Calculated properties

r2SCAN+U+rVV10 predicts that NiTeO4 in Imma has an ionization potential of the 2D sheet of 7.31 eV, an electron affinity of the monolayer of 5.62 eV, a monolayer thickness excluding van der Waals radii of 6.08 angstrom, an interlayer spacing in the crystal of 8.38 angstrom and a distance of closest approach between atoms of different layers of 2.78 angstrom.